Computed values

* InSb (space group P-6m2): GGA-PBE cell volume 54.68 Å³, number of formula units Z 1
* indium copper tin sulfide InCuSnS₃ (space group Ama2, #40): r2SCAN meta-GGA cell volume 501.5 Å³, number of atoms in the cell 24
* lead palladium germanide Pb₂Pd₃Ge (space group R-3m, #166): PET-MAD-S 1.6 (machine-learned potential) unit cell volume (hexagonal axes, 18 atoms) 344.1 Å³
* lutetium tantalum niobium oxide Lu₂TaNbO₈ (space group C2, #5): r2SCAN meta-GGA cell volume (24 atoms) 285.8 Å³
* Nb-Co-Ga compound Nb₄CoGa (space group Cmmm, #65): r2SCAN meta-GGA cell volume V (Z = 10) 969.0 Å³
* LiAgSnSb2 (space group P-4m2): PBE+D3 cell volume V 139.3 Å³, number of formula units Z 1
* TiRh3Zn2 (space group Cmmm): r2SCAN meta-GGA unit cell volume 327.6 Å³, number of atoms in the cell 24
* copper indium telluride Cu₅InTe₄ (space group P1, #1): r2SCAN+rVV10 unit cell volume (Z = 8) 1858 Å³, volume per atom 23.23 Å³
* indium (space group Im-3m, #229): PET-OMat-S (machine-learned potential) unit-cell volume 55.31 Å³, number of atoms in the cell 2
* Ag₇ZnP₈O₂₈ (space group C2, #5): HSE06 hybrid DFT unit cell volume (Z = 2) 1109 Å³
* Ni-In-Bi compound Ni₃In₂Bi₅ (space group P4/mmm, #123): r2SCAN+rVV10 unit cell volume (10 atoms) 223.3 Å³
* TiVCN (space group R3m, #160): PET-OMat-S (machine-learned potential) cell volume V (hexagonal axes, Z = 3) 112.9 Å³, volume per atom 9.405 Å³
* marcasite-type ruthenium diphosphide (space group Pnnm, #58): GGA-PBEsol unit-cell volume 85.68 Å³, number of atoms in the cell 6
* Pb (space group Im-3m): r2SCAN meta-GGA unit-cell volume 62.05 Å³, number of atoms in the cell 2, volume per atom 31.03 Å³
* MgCuGeO₄ (space group Imma, #74): r2SCAN meta-GGA cell volume V 285.0 Å³, number of formula units Z 4
* Ti-Mo-Al compound Ti₂Mo₃Al₅ (space group R-3m, #166): r2SCAN meta-GGA unit cell volume (hexagonal axes, 30 atoms) 464.7 Å³
* scandium aluminum niobium telluride ScAlNb₂Te₆ (space group Cm, #8): r2SCAN+rVV10 cell volume V 2282 Å³, number of atoms in the cell 80
* fcc copper: optB86b-vdW volume of the unit cell (4 atoms) 46.69 Å³, volume per atom 11.67 Å³
* La-Mg-Ag compound LaMgAg (space group P-62m, #189): r2SCAN meta-GGA unit-cell volume (9 atoms) 237.0 Å³, volume per atom 26.33 Å³
* DyLaOSe₂ (space group P4/nmm, #129): r2SCAN meta-GGA unit cell volume 242.1 Å³, number of atoms in the cell 10, volume per atom 24.21 Å³
* Nb-V-Cu-Au compound Nb₂VCuAu (space group I4mm, #107): PET-OMAD-S (machine-learned potential) cell volume V 153.1 Å³, number of formula units Z 2, volume per atom 15.31 Å³
* Ta₄CN (space group P-3, #147): GGA-PBEsol cell volume (18 atoms) 239.5 Å³, volume per atom 13.31 Å³
* calcium zinc oxide Ca₂ZnO₃ (space group Immm, #71): HSE06 hybrid DFT unit cell volume 149.7 Å³, number of formula units Z 2
* Fe-Pt-Ni compound FePt₂Ni₂ (space group C2/m, #12): r2SCAN meta-GGA cell volume V 130.6 Å³, number of formula units Z 2
* ZrTe3 (space group P4/nmm): SG4 volume of the unit cell 216.9 Å³, number of atoms in the cell 8
* Hf-Ta-Ni compound Hf₂TaNi₄ (space group I4/mmm, #139): r2SCAN meta-GGA unit cell volume 205.7 Å³, number of formula units Z 2
* zirconium telluride Zr₅Te₄ (space group I4/m, #87): r2SCAN meta-GGA cell volume (Z = 2) 457.9 Å³
* NiIrCoRuSi₈ (space group Pmm2, #25): GGA-PBEsol conventional cell volume 165.9 Å³, number of formula units Z 1, volume per atom 13.82 Å³
* Sr-Pt-Zn compound SrPt₂Zn₃ (space group P6/mmm, #191): r2SCAN meta-GGA unit cell volume 110.1 Å³, number of formula units Z 1
* lithium aluminum oxide (space group P4₁2₁2, #92): PET-MAD-S 1.6 (machine-learned potential) volume of the conventional unit cell 166.2 Å³, number of atoms in the cell 16
* ZnPbSeTe (space group P2/m, #10): MACE-MPA-0 (machine-learned potential) cell volume (8 atoms) 215.1 Å³, volume per atom 26.89 Å³
* ZnMgSSe (space group P3m1, #156): r2SCAN meta-GGA volume of the unit cell 90.92 Å³, number of atoms in the cell 4